Sc4Ru2CuSn (space group R-3m), tin-119 Mössbauer spectra
functional: r²SCAN
tin isomer shift referenced to SnO2 or CaSnO3: 1.72 mm/s
Mössbauer quadrupole splitting of tin: 0.00 mm/s
zz component of the Sn electric-field-gradient tensor in its principal axis system: 0.01 ×10²¹ V/m²
quadrupole asymmetry parameter for tin: 0.00

IrRh2Zn (space group Cmmm)
functional: MACE-MPA-0 (machine-learned potential)
volume per atom: 14 Å³/atom

Fr2YAgCl6 (space group Fm-3m)
functional: r2SCAN+rVV10 shifted to the HSE06 gap
photon energy at which the direct absorption coefficient reaches 10 μm⁻¹: 5.85 eV
direct absorption coefficient at 589 nm: 0.00 per μm
photovoltaic efficiency limit of a 0.5 μm film from direct optical transitions: 0.0 %

TiVS2Se2 (space group P-3m1), in the HfVS2Se2 lattice
functional: rVV10
remark: doubtful
magnetocrystalline anisotropy energy (MAE, easy axis positive): -0.062 meV per atom

SbO(AsO4) (space group P212121), (011) surface, ending in O over O, As and O
functional: r²SCAN
mean in-plane tensile surface stress: -0.4 N/m

AlN (space group R3m)
functional: r²SCAN
frequency of the strongest Raman-active phonon: 662 cm^-1
Raman peak area percent (strongest line): 25
directionally averaged high-frequency permittivity: 4.25
experiment: AlN (P63mc): electronic permittivity 4.6

CaMgOS(0 1 0) slab (space group Pca21), outermost layer CaS, subsurface MgO, from the bulk band edges
functional: HSE
surface ionization potential (IP): 5.7 eV

PdC10N2H10Cl6 (space group P-1)
functional: r2SCAN+rVV10
electron effective mass: 4.20 m0

Sr4La2AlInO2 (space group I4/mmm)
functional: HSE
softest optical mode frequency at q = 0 (negative if unstable): -35.00 cm^-1

BaV2P2 (space group I4/mmm)
functional: HSE
softest optical mode frequency at q = 0 (negative if unstable): 104.8 cm^-1

Ti2RuNiBi2 (space group I-42d)
functional: GGA-PBEsol
volume per atom: 19 Å³/atom

2D heterostructure MoSSe/ZrS2
functional: r2SCAN+rVV10
areal binding energy: 15.7 meV Å⁻²
interlayer separation: 3.42 angstrom
interface dipole barrier: -0.0812 eV

Ba3PbFe2O9 (space group P-3m1)
functional: r2SCAN+U
occupation n_3d per Fe atom: 5.6
mean energy of the filled iron 3d states measured from the Fermi level: -5.77 eV
occupation n_2p per O atom: 5.1
mean energy of the filled oxygen 2p states measured from the Fermi level: -1.99 eV

ordered In0.5Al0.5Au (space group P4/mmm)
functional: GGA-PBEsol
density of electronic states g(E) within roughly 0.2 eV on either side of the Fermi level: 0.376 states/eV per atom
average band velocity magnitude at E_F: 10.34 10⁵ m/s

Nb4Mo3Ru (space group Pmmm)
functional: OFR2
volume per atom: 16 Å³/atom

RbNa4CuO2Se (space group P4/mmm)
functional: GGA-PBEsol
ΔE_f: -1.1 eV/atom

Nd(HSeO3)(SeO3)·2H2O (space group P212121)
functional: HSE
remark: 4f levels left out
calculated smallest direct band-gap energy E_g,dir: 6.26 eV

PbSe (space group R3m)
functional: r²SCAN
ρ: 6.907 g/cc
nearest-neighbor distance averaged over all atoms: 2.871 angstrom
cell length a: 5.187 angstrom
cell length c: 53.15 angstrom
mean distance d_avg of the 4 nearest atoms from the Pb site: 2.967 angstrom
experiment: PbSe (NaCl type, Fm-3m): density 8.274 g/cm³ (300 K)

CaGa2SiPN3 (space group Cm)
functional: SevenNet-0 (machine-learned potential)
B_0: 88 GPa

crystalline Zr3WN4 on amorphous Al2O3 with 7 O/nm² between them
functional: r2SCAN with HSE06 band edges
remark: a learned potential made the glass; doubtful
Φ_Bp: 3.369 eV

La5YAu4Ag2 (space group I4mm)
functional: MACE-MPA-0 (machine-learned potential)
elastic tensor component C44: 18.28 GPa
Poisson's ratio (Voigt–Reuss–Hill average): 0.361
longitudinal wave speed c_L in a polycrystal: 3.010 km/s
polycrystalline shear wave velocity: 1.405 km/s
Debye temperature Θ_D from the average sound velocity: 157.3 K

CuZn4AlS6(1 0 -1) slab (space group C2)
functional: the study of adsorption in HSE06 (starting from r2SCAN's structures)
CO adsorption energy (HSE06): -0.62 eV

CsK3ZnSb2 (space group P63/mmc)
functional: r2SCAN+rVV10
splitting of the top two valence bands: 0.00 eV

quadruple perovskite CeCu3Mn4O12
functional: r2SCAN+U
Re ε_r at 633 nm wavelength: 5.4
imaginary dielectric function ε_2(633 nm): 4.3